Calculated properties

Formula  Method  Remark  Result
InP/In0.625Al0.375As0.4375P0.5625, (110) orientation, at the in-plane lattice constant of InP  HSE06 + spin-orbit coupling  -  ΔE_c (In0.625Al0.375As0.4375P0.5625 relative to InP) 0.228 eV; ΔE_v (InP relative to In0.625Al0.375As0.4375P0.5625) -0.084 eV; calculated E_g(InP) 1.384 eV; calculated E_g(In0.625Al0.375As0.4375P0.5625) 1.528 eV
AlAs0.625Sb0.375/In0.375Ga0.625As on InP(110)  HSE06 + spin-orbit coupling  -  ΔE_c (In0.375Ga0.625As relative to AlAs0.625Sb0.375) -0.867 eV; ΔE_v (AlAs0.625Sb0.375 relative to In0.375Ga0.625As) -0.126 eV; calculated E_g(AlAs0.625Sb0.375) 1.568 eV; calculated E_g(In0.375Ga0.625As) 0.575 eV
In0.1875Al0.125Ga0.6875As0.3125P0.6875/Al0.875Ga0.125As0.8125P0.1875, (001) orientation, at the in-plane lattice constant of GaAs  HSE06 + spin-orbit coupling  -  ΔE_c (Al0.875Ga0.125As0.8125P0.1875 relative to In0.1875Al0.125Ga0.6875As0.3125P0.6875) -0.206 eV; ΔE_v (In0.1875Al0.125Ga0.6875As0.3125P0.6875 relative to Al0.875Ga0.125As0.8125P0.1875) 0.244 eV; calculated E_g(In0.1875Al0.125Ga0.6875As0.3125P0.6875) 1.91 eV; calculated E_g(Al0.875Ga0.125As0.8125P0.1875) 1.95 eV
Ge0.9375Sn0.0625/Si0.125Ge0.75Sn0.125 on Si0.25Ge0.75(001)  HSE06 + spin-orbit coupling  -  ΔE_c (Si0.125Ge0.75Sn0.125 relative to Ge0.9375Sn0.0625) 0.0289 eV; ΔE_v (Ge0.9375Sn0.0625 relative to Si0.125Ge0.75Sn0.125) -0.00925 eV; calculated E_g(Ge0.9375Sn0.0625) 0.521 eV; calculated E_g(Si0.125Ge0.75Sn0.125) 0.540 eV
β-(InxGa1−x)2O3 (x = 0.125)/β-(InxGa1−x)2O3 (x = 0.25), (010) orientation, at the in-plane lattice constant of β-Al0.75In0.5Ga0.75O3  a dielectric-dependent hybrid + spin-orbit coupling  -  ΔE_c (β-In0.5Ga1.5O3 relative to β-In0.25Ga1.75O3) -0.233 eV; calculated E_g(β-In0.25Ga1.75O3) 4.74 eV; calculated E_g(β-In0.5Ga1.5O3) 4.45 eV
β-Al0.75In0.5Ga0.75O3/β-AlInxGa1−xO3 (x = 0.5), (001) orientation, at the in-plane lattice constant of β-Ga2O3  a dielectric-dependent hybrid + spin-orbit coupling  -  ΔE_c (β-AlIn0.5Ga0.5O3 relative to β-Al0.75In0.5Ga0.75O3) 0.076 eV; calculated E_g(β-Al0.75In0.5Ga0.75O3) 4.990 eV; calculated E_g(β-AlIn0.5Ga0.5O3) 5.142 eV
Si1−xGex (x = 0.28125)/Ge, (001) orientation, at the in-plane lattice constant of Ge  HSE06 + spin-orbit coupling  -  ΔE_c (Ge relative to Si0.71875Ge0.28125) 0.546 eV; ΔE_v (Si0.71875Ge0.28125 relative to Ge) -0.386 eV; calculated E_g(Si0.71875Ge0.28125) 0.556 eV; calculated E_g(Ge) 0.716 eV
In0.875Al0.125As0.1875P0.8125/In0.125Al0.125Ga0.75As on InP(001)  HSE06 + spin-orbit coupling  -  ΔE_c (In0.125Al0.125Ga0.75As relative to In0.875Al0.125As0.1875P0.8125) -0.149 eV; ΔE_v (In0.875Al0.125As0.1875P0.8125 relative to In0.125Al0.125Ga0.75As) -0.455 eV; calculated E_g(In0.875Al0.125As0.1875P0.8125) 1.407 eV; calculated E_g(In0.125Al0.125Ga0.75As) 0.803 eV
Ge0.875Sn0.125/Si0.4375Ge0.46875Sn0.09375 on Ge0.9Sn0.1(001)  HSE06 + spin-orbit coupling  -  ΔE_c (Si0.4375Ge0.46875Sn0.09375 relative to Ge0.875Sn0.125) 0.00250 eV; ΔE_v (Ge0.875Sn0.125 relative to Si0.4375Ge0.46875Sn0.09375) 0.309 eV; calculated E_g(Ge0.875Sn0.125) 0.280 eV; calculated E_g(Si0.4375Ge0.46875Sn0.09375) 0.592 eV
InP/In0.5Ga0.5As0.25P0.75, (001) orientation, at the in-plane lattice constant of InP  HSE06 + spin-orbit coupling  -  ΔE_c (In0.5Ga0.5As0.25P0.75 relative to InP) 0.083 eV; ΔE_v (InP relative to In0.5Ga0.5As0.25P0.75) -0.261 eV; calculated E_g(InP) 1.384 eV; calculated E_g(In0.5Ga0.5As0.25P0.75) 1.207 eV
In0.3125Al0.6875As0.1875P0.8125/GaAs, (110) orientation, at the in-plane lattice constant of GaAs  HSE06 + spin-orbit coupling  -  ΔE_c (GaAs relative to In0.3125Al0.6875As0.1875P0.8125) -0.0738 eV; ΔE_v (In0.3125Al0.6875As0.1875P0.8125 relative to GaAs) -0.725 eV; calculated E_g(In0.3125Al0.6875As0.1875P0.8125) 2.10 eV; calculated E_g(GaAs) 1.30 eV
AgNbO3/CaSnO3, (001) orientation, at the in-plane lattice constant of KTaO3  a dielectric-dependent hybrid + spin-orbit coupling  this method failed a lab check: barrier for electrons  ΔE_c (CaSnO3 relative to AgNbO3) 1.08 eV
Al0.375Ga0.625As0.6875P0.3125/GaP, (001) orientation, at the in-plane lattice constant of In0.1875Al0.8125P  HSE06 + spin-orbit coupling  -  ΔE_c (GaP relative to Al0.375Ga0.625As0.6875P0.3125) -0.0952 eV; ΔE_v (Al0.375Ga0.625As0.6875P0.3125 relative to GaP) 0.105 eV; calculated E_g(Al0.375Ga0.625As0.6875P0.3125) 1.90 eV; calculated E_g(GaP) 1.91 eV
AlP1−xSbx (x = 0.25)/InxGa1−xP (x = 0.3125), (110) orientation, at the in-plane lattice constant of In0.3125Ga0.6875P  HSE06 + spin-orbit coupling  -  ΔE_c (In0.3125Ga0.6875P relative to AlP0.75Sb0.25) 0.556 eV; ΔE_v (AlP0.75Sb0.25 relative to In0.3125Ga0.6875P) 0.204 eV; calculated E_g(AlP0.75Sb0.25) 1.39 eV; calculated E_g(In0.3125Ga0.6875P) 2.15 eV
In0.6875Al0.3125As0.125Sb0.875/In0.625Ga0.375As0.4375Sb0.5625 on In0.5Ga0.5Sb(001)  HSE06 + spin-orbit coupling  a layer has next to no gap  ΔE_c (In0.625Ga0.375As0.4375Sb0.5625 relative to In0.6875Al0.3125As0.125Sb0.875) -0.614 eV; ΔE_v (In0.6875Al0.3125As0.125Sb0.875 relative to In0.625Ga0.375As0.4375Sb0.5625) -0.042 eV; calculated E_g(In0.6875Al0.3125As0.125Sb0.875) 0.580 eV; calculated E_g(In0.625Ga0.375As0.4375Sb0.5625) -0.076 eV
AlxGa1−xN (x = 0.75)/GaN, (0001) orientation, at the in-plane lattice constant of GaN  HSE06 + spin-orbit coupling  -  ΔE_c (GaN relative to Al0.75Ga0.25N) -0.906 eV; calculated E_g(Al0.75Ga0.25N) 4.544 eV; calculated E_g(GaN) 3.223 eV
β-(AlxGa1−x)2O3 (x = 0.25)/β-(AlxIn1−x)2O3 (x = 0.75), (010) orientation, at the in-plane lattice constant of β-Ga2O3  a dielectric-dependent hybrid + spin-orbit coupling  -  ΔE_c (β-Al1.5In0.5O3 relative to β-Al0.5Ga1.5O3) 0.335 eV; calculated E_g(β-Al0.5Ga1.5O3) 5.440 eV; calculated E_g(β-Al1.5In0.5O3) 6.079 eV
Al0.125Ga0.875As0.25Sb0.75/InxGa1−xAs (x = 0.625), (001) orientation, at the in-plane lattice constant of InP  HSE06 + spin-orbit coupling  -  ΔE_c (In0.625Ga0.375As relative to Al0.125Ga0.875As0.25Sb0.75) -0.765 eV; ΔE_v (Al0.125Ga0.875As0.25Sb0.75 relative to In0.625Ga0.375As) 0.551 eV; calculated E_g(Al0.125Ga0.875As0.25Sb0.75) 0.750 eV; calculated E_g(In0.625Ga0.375As) 0.536 eV
GaAs1−xSbx (x = 0.5)/InxAl1−xAs (x = 0.5625), (110) orientation, at the in-plane lattice constant of GaAs0.5Sb0.5  HSE06 + spin-orbit coupling  -  ΔE_c (In0.5625Al0.4375As relative to GaAs0.5Sb0.5) -0.044 eV; ΔE_v (GaAs0.5Sb0.5 relative to In0.5625Al0.4375As) 0.608 eV; calculated E_g(GaAs0.5Sb0.5) 0.739 eV; calculated E_g(In0.5625Al0.4375As) 1.303 eV
Hg0.5Zn0.0625Mg0.4375S0.4375Te0.5625/Zn0.5Cd0.5Se0.375Te0.625 on GaSb(110)  HSE06 + spin-orbit coupling  -  ΔE_c (Zn0.5Cd0.5Se0.375Te0.625 relative to Hg0.5Zn0.0625Mg0.4375S0.4375Te0.5625) 0.414 eV; ΔE_v (Hg0.5Zn0.0625Mg0.4375S0.4375Te0.5625 relative to Zn0.5Cd0.5Se0.375Te0.625) -0.125 eV; calculated E_g(Hg0.5Zn0.0625Mg0.4375S0.4375Te0.5625) 1.137 eV; calculated E_g(Zn0.5Cd0.5Se0.375Te0.625) 1.425 eV
InxAl1−xP (x = 0.5625)/AlxGa1−xAs (x = 0.1875), (001) orientation, at the in-plane lattice constant of GaAs  HSE06 + spin-orbit coupling  -  ΔE_c (Al0.1875Ga0.8125As relative to In0.5625Al0.4375P) -0.089 eV; ΔE_v (In0.5625Al0.4375P relative to Al0.1875Ga0.8125As) -0.580 eV; calculated E_g(In0.5625Al0.4375P) 2.203 eV; calculated E_g(Al0.1875Ga0.8125As) 1.534 eV
Hg0.625Cd0.375S/CdS0.875Se0.125 on InP(001)  HSE06 + spin-orbit coupling  -  ΔE_c (CdS0.875Se0.125 relative to Hg0.625Cd0.375S) 0.710 eV; ΔE_v (Hg0.625Cd0.375S relative to CdS0.875Se0.125) 0.333 eV; calculated E_g(Hg0.625Cd0.375S) 0.926 eV; calculated E_g(CdS0.875Se0.125) 1.97 eV
LaLuO3/PbZrO3 on LaLuO3(001)  a dielectric-dependent hybrid + spin-orbit coupling  this method failed a lab check: barrier for electrons  ΔE_c (PbZrO3 relative to LaLuO3) -3.030 eV